{"compound": "Fe2CdK3F9", "space_group": "P4/mmm, no. 123", "method": "r²SCAN", "magnetic moment [μB per formula unit]": 0.00}
{"compound": "PtRuCa2O6", "space_group": "C2/m, no. 12", "method": "HSE03", "remark": "other calculations of this phase find no net moment", "magnetic moment [μB per formula unit]": 2.0}
{"compound": "NaBaCrO3", "space_group": "Cmce", "method": "r²SCAN", "magnetic moment [μB per formula unit]": 0.00}
{"compound": "Al11AcGeO17N2", "space_group": "Cmc21, no. 36", "method": "r²SCAN", "magnetic moment [μB per formula unit]": 0.00}
{"compound": "GeC4F3", "space_group": "P2, no. 3", "method": "r2SCAN+rVV10", "magnetic moment [μB per formula unit]": 0.00}
{"compound": "AuSiP", "space_group": "R3m, no. 160", "method": "r2SCAN+rVV10", "magnetic moment [μB per formula unit]": 0.00}
{"compound": "Nb4Na3O12", "space_group": "P1, no. 1", "method": "r²SCAN", "magnetic moment [μB per formula unit]": 0.00}
{"compound": "CdSb4Te4", "space_group": "P-3m1, no. 164", "method": "r2SCAN+D4", "magnetic moment [μB per formula unit]": 0.00}